{"compound": "Sr5Ag2O8", "space_group": "I4/mmm", "method": "r2SCAN", "conventional cell volume [Å³]": 449.4, "number of formula units Z": 2, "volume per atom [Å³]": 14.98}
{"compound": "Sb2WO6", "space_group": "Aea2", "method": "MACE-MPA-0+D3(BJ) (machine-learned potential)", "remark": "doubtful: it relaxed to a cell whose proportions differ from the given one's by over 8%", "conventional cell volume [Å³]": 512.7, "number of formula units Z": 4}
{"compound": "tetragonal SrInBi₂", "space_group": "P4/mmm", "method": "r2SCAN", "conventional cell volume [Å³]": 125.2, "number of atoms in the cell": 4}
{"compound": "tetragonal NbRh₃In₂", "space_group": "P4/mmm", "method": "MACE-MPA-0 (machine-learned potential)", "conventional cell volume [Å³]": 100.3, "number of formula units Z": 1}
{"compound": "triclinic CsBi(CO₃)₂", "space_group": "P-1", "method": "rev-vdW-DF2", "conventional cell volume (Z = 4) [Å³]": 590.8}
{"compound": "B27 FeB", "method": "PBE", "conventional cell volume (Z = 4) [Å³]": 63.68, "volume per atom [Å³]": 7.960}
{"compound": "Al4P3As", "space_group": "R-3m", "method": "PBEsol", "conventional cell volume (hexagonal axes) [Å³]": 396.0, "number of formula units Z": 3}
{"compound": "hexagonal EuZnGe", "space_group": "P6₃/mmc", "method": "r2SCAN", "conventional cell volume (Z = 2) [Å³]": 136.4}
{"compound": "monoclinic Ti₃Nb₂C₄", "space_group": "C2/m", "method": "PBEsol", "conventional cell volume (Z = 2) [Å³]": 204.9}
{"compound": "trigonal Ta₂NbN₃", "space_group": "P3", "method": "PBEsol", "conventional cell volume (Z = 2) [Å³]": 134.5, "volume per atom [Å³]": 11.21}
{"compound": "trigonal PdNiSn₂", "space_group": "P-3m1", "method": "PET-OMat-S (machine-learned potential)", "conventional cell volume (Z = 1) [Å³]": 76.28}
{"compound": "LaPd2SbAs", "space_group": "P4/nmm", "method": "r2SCAN", "conventional cell volume (10 atoms) [Å³]": 213.5}
{"compound": "B1 CdO", "method": "vdW-DF3-opt2", "conventional cell volume (Z = 4) [Å³]": 105.0}
{"compound": "orthorhombic TiGeO₄", "space_group": "Pnc2", "method": "r2SCAN", "conventional cell volume [Å³]": 116.7, "number of formula units Z": 2}
{"compound": "tetragonal Zr₂Co₂In", "space_group": "P4/mbm", "method": "SevenNet-l3i5 (machine-learned potential)", "conventional cell volume (10 atoms) [Å³]": 173.3}
{"compound": "rhombohedral Hf₃TaC₄", "space_group": "R-3m", "method": "r2SCAN", "conventional cell volume (hexagonal axes) [Å³]": 290.4, "number of formula units Z": 3, "volume per atom [Å³]": 12.10}
{"compound": "trigonal In₂FeCo₉N₃", "space_group": "P-3m1", "method": "r2SCAN", "conventional cell volume (15 atoms) [Å³]": 163.3}
{"compound": "triclinic FePS₃", "space_group": "P-1", "method": "r²SCAN+rVV10", "conventional cell volume (Z = 2) [Å³]": 192.5, "volume per atom [Å³]": 19.25}
{"compound": "cubic Cd₂AlO₄", "space_group": "Fd-3m", "method": "PBE", "conventional cell volume (56 atoms) [Å³]": 714.2, "volume per atom [Å³]": 12.75}
{"compound": "Li2BeSiS4", "space_group": "P-42c", "method": "r2SCAN", "conventional cell volume (Z = 2) [Å³]": 281.8, "volume per atom [Å³]": 17.61}
{"compound": "orthorhombic ordered CsPbI₁.₅Br₁.₅", "space_group": "Pmm2", "method": "PBEsol", "conventional cell volume (10 atoms) [Å³]": 448.0}
{"compound": "monoclinic NaScGa₂Cl₆", "space_group": "P2₁/c", "method": "r²SCAN+rVV10", "conventional cell volume [Å³]": 491.6, "number of formula units Z": 2}
{"compound": "YSeF", "space_group": "P63/mmc", "method": "r2SCAN", "conventional cell volume [Å³]": 256.9, "number of atoms in the cell": 12, "volume per atom [Å³]": 21.41}
{"compound": "CoNi3Si8", "space_group": "Imma", "method": "GFN1-xTB (tight binding)", "conventional cell volume [Å³]": 714.6, "number of formula units Z": 4, "volume per atom [Å³]": 14.89}
{"compound": "monoclinic Rb₂Pb₃Cl₈", "space_group": "C2/m", "method": "r²SCAN+rVV10", "conventional cell volume (Z = 2) [Å³]": 934.2, "volume per atom [Å³]": 35.93}
{"compound": "CsRbCdCl4", "space_group": "I4mm", "method": "r²SCAN+rVV10", "conventional cell volume (14 atoms) [Å³]": 446.5, "volume per atom [Å³]": 31.89}
{"compound": "hexagonal Pt₆Ge₂S", "space_group": "P-62m", "method": "WC", "remark": "doubtful: it relaxed to a cell whose proportions differ from the given one's by over 8%", "conventional cell volume [Å³]": 137.3, "number of formula units Z": 1, "volume per atom [Å³]": 15.26}
{"compound": "tetragonal BaNd₂CuO₅", "space_group": "P4/mbm", "method": "r2SCAN", "conventional cell volume [Å³]": 263.2, "number of formula units Z": 2}
{"compound": "cubic LiNbFeSn", "space_group": "F-43m", "method": "r2SCAN", "conventional cell volume [Å³]": 229.1, "number of formula units Z": 4, "volume per atom [Å³]": 14.32}
{"compound": "cubic Ir₇Rh", "space_group": "Fm-3m", "method": "MS2", "conventional cell volume [Å³]": 444.5, "number of formula units Z": 4}
{"compound": "orthorhombic MnHPO₄·H₂O", "space_group": "Ama2", "method": "r²SCAN+U+rVV10", "conventional cell volume [Å³]": 386.4, "number of formula units Z": 4}
{"compound": "Sn2Si3Ge4C", "space_group": "P3m1", "method": "SevenNet-l3i5 (machine-learned potential)", "conventional cell volume (10 atoms) [Å³]": 223.1, "volume per atom [Å³]": 22.31}